First-principles data

Li2CdSiO4 (Pmn2_1)
functional: r2SCAN
phonon entropy Sph(50 K): 9.6 J/(mol K)
phonon entropy Sph(100 K): 32.0 J/(mol K)
phonon entropy Sph(200 K): 83.2 J/(mol K)
phonon entropy Sph(298 K): 131.2 J/(mol K)
phonon entropy Sph(600 K): 244.0 J/(mol K)
phonon entropy Sph(1000 K): 338.4 J/(mol K)

ZrMn4Ge6 (Fmm2)
functional: r2SCAN
E above hull: 248 meV/atom
cohesive energy (E_coh): 3.84 eV/atom
electronic DOS g(EF): 0.56 per eV per atom
bare Sommerfeld coefficient: 14.4 mJ/(mol K²)
volumetric mass density: 7.05 g/cm³

IrB, (100)-oriented film, thickness ~8 Å, Rh replacing the outermost Ir atoms
functional: PBEsol+DMFT
coefficient of the T-linear term in the electronic heat capacity: 3.008 mJ/(mol K²)

NbZr2Zn3 (P4/mmm)
functional: PBEsol+DMFT
coefficient of the T-linear term in the electronic heat capacity: 9.744 mJ/(mol K²)

TaPtSi (P-62m)
functional: r2SCAN
E above hull: 50 meV/atom
cohesive energy (E_coh): 6.81 eV/atom
electronic DOS g(EF): 0.52 per eV per atom
bare Sommerfeld coefficient: 3.69 mJ/(mol K²)
volumetric mass density: 14.78 g/cm³
formation energy per atom including spin-orbit coupling: -0.694 eV/atom

Y2CrPt9 (P4/mmm)
functional: r2SCAN
E above hull: 30 meV/atom
cohesive energy (E_coh): 6.02 eV/atom
electronic DOS g(EF): 0.90 per eV per atom
bare Sommerfeld coefficient: 25.3 mJ/(mol K²)
volumetric mass density: 16.71 g/cm³
formation energy per atom including spin-orbit coupling: -0.751 eV/atom

Y2Ge3N4 (Pma2)
functional: PET-MAD, harmonic, on a structure that the potential relaxed and DFT didn't
upper-to-lower edge frequency ratio of the lowest phonon band gap (machine-learning potential, 1 if no gap): 1
zero-point energy from a machine-learned potential: 62.7 meV/atom
MLIP vibrational entropy S_vib at 298 K: 182.7 J/(mol K)

YTiRuO6 (P2_1/c)
functional: a learned potential, harmonic, on a structure that the potential relaxed and DFT didn't
upper-to-lower edge frequency ratio of the lowest phonon band gap (machine-learning potential, 1 if no gap): 1.02
zero-point energy from a machine-learned potential: 71.0 meV/atom
MLIP vibrational entropy S_vib at 298 K: 150.3 J/(mol K)

Rh12ZnB6 (Im-3)
functional: r2SCAN
E above hull: 35 meV/atom
cohesive energy (E_coh): 5.78 eV/atom
electronic DOS g(EF): 0.76 per eV per atom
bare Sommerfeld coefficient: 34.2 mJ/(mol K²)
volumetric mass density: 10.44 g/cm³

Ca3Pd6Bi5 (Immm)
functional: r2SCAN
E above hull: 26 meV/atom
cohesive energy (E_coh): 3.62 eV/atom
electronic DOS g(EF): 0.41 per eV per atom
bare Sommerfeld coefficient: 13.7 mJ/(mol K²)
volumetric mass density: 9.37 g/cm³
formation energy per atom including spin-orbit coupling: -0.559 eV/atom

AgCr4SnSe8 (F-43m)
functional: r2SCAN
CV,m at 50 K: 108 J/(mol K)
CV,m at 100 K: 225 J/(mol K)
CV,m at 200 K: 308 J/(mol K)
CV,m at 298 K: 329 J/(mol K)
CV,m at 600 K: 344 J/(mol K)
CV,m at 1000 K: 347 J/(mol K)

LiAgAl (P3m1)
functional: r2SCAN
E above hull: 7 meV/atom
cohesive energy (E_coh): 2.90 eV/atom
electronic DOS g(EF): 0.21 per eV per atom
bare Sommerfeld coefficient: 1.50 mJ/(mol K²)
volumetric mass density: 5.08 g/cm³

Pd8CuIn2 (C2/m)
functional: r2SCAN
E above hull: 62 meV/atom
cohesive energy (E_coh): 4.10 eV/atom
electronic DOS g(EF): 0.40 per eV per atom
bare Sommerfeld coefficient: 10.4 mJ/(mol K²)
volumetric mass density: 11.14 g/cm³

Ag3Au3Zn2 (Cmcm)
functional: r2SCAN
E above hull: 61 meV/atom
cohesive energy (E_coh): 2.81 eV/atom
electronic DOS g(EF): 0.30 per eV per atom
bare Sommerfeld coefficient: 5.76 mJ/(mol K²)
volumetric mass density: 12.42 g/cm³
formation energy per atom including spin-orbit coupling: -0.090 eV/atom

amorphous WN (atomic ratio W:N = 62:38)
functional: r2SCAN
remark: a learned potential made the glass
electronic DOS g(EF): 0.41 per eV per atom
Sommerfeld constant from the bare density of states: 1.17 ×10⁻⁴ k_B/K per atom

Sc4CoPd2Zn (R-3m)
functional: r2SCAN
E above hull: 38 meV/atom
cohesive energy (E_coh): 4.42 eV/atom
electronic DOS g(EF): 0.59 per eV per atom
bare Sommerfeld coefficient: 11.04 mJ/(mol K²)
volumetric mass density: 6.12 g/cm³

CrTh2N3 (Immm)
functional: r2SCAN
E above hull: 0.0 meV/atom
cohesive energy (E_coh): 6.57 eV/atom
electronic DOS g(EF): 0.12 per eV per atom
bare Sommerfeld coefficient: 1.74 mJ/(mol K²)
volumetric mass density: 10.55 g/cm³
formation energy per atom including spin-orbit coupling: -1.608 eV/atom
experimental value: density 10.623 g/cm³ (U2CrN3 type, X-ray density)

amorphous Sb11Ge10Se67Te12
functional: r2SCAN+rVV10
remark: a learned potential made the glass
vibrational contribution to the entropy at room temperature: 5.30 k_B per atom
zero-point vibrational energy (ZPVE): 23.9 meV/atom

BaAg2F5 (C2/m)
functional: r2SCAN+rVV10
E above hull: 40 meV/atom
cohesive energy (E_coh): 3.97 eV/atom
electronic DOS g(EF): 0.21 per eV per atom
bare Sommerfeld coefficient: 3.84 mJ/(mol K²)
volumetric mass density: 6.29 g/cm³

BaMgZn (P-62m)
functional: r2SCAN
E above hull: 42 meV/atom
cohesive energy (E_coh): 1.86 eV/atom
electronic DOS g(EF): 0.77 per eV per atom
bare Sommerfeld coefficient: 5.46 mJ/(mol K²)
volumetric mass density: 4.06 g/cm³

Ga-alloyed Cu9In4 (Ga site fraction 3/16 on the In sublattice)
functional: r2SCAN
volume change on formation from the elements: -9.58 %
formation energy (E_form): -0.0449 eV/atom
formation energy relative to competing phases: 0.0077 eV/atom

PdAl (P213)
functional: PBEsol
lowest optical phonon frequency at Γ (imaginary shown as negative): 130.6 cm-1
mean linear expansion coefficient α at room temperature: 10.47 10⁻⁶/K
overall Grueneisen parameter (T = 300 K): 1.973
CP(T = 300 K): 46.60 J/(mol K)
298.15 K entropy: 57.06 J/(mol K)

FeSiBP glass (atomic ratio Fe:Si:B:P = 63:14:5:18)
functional: r2SCAN
remark: a learned potential made the glass
vibrational contribution to the entropy at room temperature: 3.08 k_B per atom
zero-point vibrational energy (ZPVE): 46.1 meV/atom

ScIrIn5 (P4/mmm)
functional: r2SCAN
E above hull: 0.0 meV/atom
cohesive energy (E_coh): 3.70 eV/atom
electronic DOS g(EF): 0.32 per eV per atom
bare Sommerfeld coefficient: 5.32 mJ/(mol K²)
volumetric mass density: 8.78 g/cm³
formation energy per atom including spin-orbit coupling: -0.391 eV/atom

MoRu4Co3 (Cmm2), at 3 GPa
functional: PBEsol+DMFT
coefficient of the T-linear term in the electronic heat capacity: 35.592 mJ/(mol K²)

VCrAs2 (Pmc21)
functional: PBEsol+DMFT
coefficient of the T-linear term in the electronic heat capacity: 12.668 mJ/(mol K²)

CrSnSe3 (P21/m)
functional: r2SCAN+rVV10
CV,m at 50 K: 42.5 J/(mol K)
CV,m at 100 K: 85.5 J/(mol K)
CV,m at 200 K: 112.0 J/(mol K)
CV,m at 298 K: 118.5 J/(mol K)
CV,m at 600 K: 123.0 J/(mol K)
CV,m at 1000 K: 124.0 J/(mol K)

Fe5Co3 (Im-3m)
functional: r2SCAN
E above hull: 0.0 meV/atom
cohesive energy (E_coh): 4.87 eV/atom
electronic DOS g(EF): 0.24 per eV per atom
bare Sommerfeld coefficient: 4.56 mJ/(mol K²)
volumetric mass density: 8.30 g/cm³

FeZn6Ga6 (C2/m)
functional: PBEsol+DMFT
coefficient of the T-linear term in the electronic heat capacity: 19.93 mJ/(mol K²)

CaLaPdAu (Amm2)
functional: r2SCAN
E above hull: 3 meV/atom
cohesive energy (E_coh): 4.23 eV/atom
electronic DOS g(EF): 0.64 per eV per atom
bare Sommerfeld coefficient: 6.04 mJ/(mol K²)
volumetric mass density: 7.86 g/cm³
formation energy per atom including spin-orbit coupling: -0.853 eV/atom

TiRu7O16 (Immm)
functional: r2SCAN
phonon entropy Sph(50 K): 14 J/(mol K)
phonon entropy Sph(100 K): 72 J/(mol K)
phonon entropy Sph(200 K): 233 J/(mol K)
phonon entropy Sph(298 K): 386 J/(mol K)
phonon entropy Sph(600 K): 739 J/(mol K)
phonon entropy Sph(1000 K): 1030 J/(mol K)

Pd3Ag2Au6 (C2/m)
functional: r2SCAN
E above hull: 0.0 meV/atom
cohesive energy (E_coh): 3.63 eV/atom
electronic DOS g(EF): 0.24 per eV per atom
bare Sommerfeld coefficient: 6.3 mJ/(mol K²)
volumetric mass density: 15.54 g/cm³
formation energy per atom including spin-orbit coupling: -0.123 eV/atom